Calculations on tetragonal Ba2HfS4 in I4/mmm with HSE06 + SOC yield an intrinsic σ/τ at 900 K of 0.00077 ×10¹⁸ per Ω m s.